Task: estimate the DFT (r2SCAN) result for V3WRe4OsAl [I4/mmm].
Answer: unit cell volume (Z = 4) 564.8 Å³

Q: What does DFT (r2SCAN) give for CaMg3Pd [Pnma]?
A: The unit cell volume (Z = 4) is 473.0 Å³.

Task: estimate the DFT (r2SCAN) result for Y3IrO [Cmcm].
Answer: unit cell volume (Z = 4) 406.7 Å³

Q: What does DFT-LDA give for CsClF6 [R-3]?
A: The unit cell volume (hexagonal axes, 24 atoms) is 362.9 Å³.

Task: estimate the PET-MAD-S 1.6 (machine-learned potential) result for ZrNi4As2 [P42/mnm].
Answer: unit cell volume (14 atoms) 183.9 Å³

Task: estimate the DFT-LDA result for PbZrO3 [P21/m].
Answer: unit cell volume (Z = 2) 132.5 Å³

Q: What does DFT (r2SCAN) give for In2P3N7 [P-421m]?
A: The unit cell volume is 260.2 Å³ and the number of formula units Z is 2.

Task: estimate the DFT (PBEsol) result for gamma''-iron mononitride.
Answer: unit cell volume (8 atoms) 73.42 Å³

Task: estimate the DFT (r2SCAN) result for IrCu [P63/mmc].
Answer: unit cell volume (16 atoms) 209.3 Å³

Q: What does r2SCAN+rVV10 give for V4O7 [P-1]?
A: The unit cell volume (Z = 2) is 218.5 Å³.

Q: What does r2SCAN+rVV10 give for BaFeCu5Sb2 [P4/mmm]?
A: The unit cell volume is 172.2 Å³, the number of formula units Z is 1 and the volume per atom is 19.13 Å³.

Task: estimate the DFT (r2SCAN) result for WRe [Pm-3m].
Answer: unit cell volume 30.68 Å³ and number of atoms in the cell 2

Q: What does r2SCAN0 give for cubic titanium(II) hydride?
A: The unit cell volume (12 atoms) is 83.52 Å³ and the volume per atom is 6.960 Å³.

Q: What does DFT (PBEsol) give for NaAlGe [F-43m]?
A: The unit cell volume is 252.3 Å³, the number of formula units Z is 4 and the volume per atom is 21.02 Å³.

Task: estimate the PW91 result for ordered PbHf0.5Ti0.5O3 [Amm2].
Answer: unit cell volume 276.5 Å³ and number of atoms in the cell 20

Q: What does DFT (r2SCAN) give for TiNiCu2 [P21/m]?
A: The unit cell volume (Z = 2) is 98.96 Å³.

Task: estimate the DFT (PBEsol) result for Hf2MgB6 [R-3m].
Answer: unit cell volume (hexagonal axes, 27 atoms) 261.7 Å³

Task: estimate the DFT (r2SCAN) result for TiNbC2 [P4/mmm].
Answer: unit cell volume 42.91 Å³ and number of formula units Z 1

Task: estimate the DFT (PBEsol) result for HfZr3Ti3Ga [P3m1].
Answer: unit cell volume 305.8 Å³ and number of formula units Z 2

Task: estimate the EAM (force field) result for Ni3Ag2Al [C2/m].
Answer: unit cell volume 171.7 Å³ and number of atoms in the cell 12

Q: What does GFN1-xTB (tight binding) give for body-centered cubic elemental tin?
A: The unit cell volume is 39.16 Å³ and the number of atoms in the cell is 2.

Task: estimate the DFT (PBEsol) result for Y2In2GaN5 [R-3m].
Answer: unit cell volume (hexagonal axes, Z = 3) 377.8 Å³ and volume per atom 12.59 Å³

Q: What does PET-OMAD-S (machine-learned potential) give for barium zirconium trisulfide (BaZrS3) [C2/m]?
A: The unit cell volume is 496.6 Å³ and the number of atoms in the cell is 20.

Q: What does DFT (PBEsol) give for BaIrGe [P4/nmm]?
A: The unit cell volume (Z = 2) is 164.3 Å³ and the volume per atom is 27.38 Å³.

Task: estimate the DFT (r2SCAN) result for LiCl [Pm-3m].
Answer: unit cell volume 34.47 Å³, number of formula units Z 1 and volume per atom 17.24 Å³

Q: What does PET-OMAD-S (machine-learned potential) give for rock-salt CaSe [Fm-3m]?
A: The unit cell volume (Z = 4) is 202.0 Å³.

Task: estimate the DFT (PBEsol) result for Y6Bi2SbO6 [Fmmm] (remark: doubtful: it relaxed to a cell whose proportions differ from the given one's by over 8%).
Answer: unit cell volume (60 atoms) 1166 Å³

Task: estimate the r2SCAN+rVV10 result for Hg2GeTe4 [I-4].
Answer: unit cell volume (14 atoms) 456.0 Å³

Q: What does HSE12s give for PdCu2 [Fd-3m]?
A: The unit cell volume is 313.3 Å³, the number of formula units Z is 8 and the volume per atom is 13.05 Å³.

Q: What does PET-OMat-S+D3(BJ) (machine-learned potential) give for nickel(IV) oxide (NiO2) [Fd-3m]?
A: The unit cell volume (Z = 16) is 481.0 Å³.

Task: estimate the SevenNet-0+D3(BJ) (machine-learned potential) result for CsBr2 [I4/mmm].
Answer: unit cell volume (12 atoms) 526.0 Å³

Task: estimate the DFT (r2SCAN) result for Cs2Li2Ge4Ta2O15 [R32].
Answer: unit cell volume (hexagonal axes, Z = 3) 1172 Å³ and volume per atom 15.63 Å³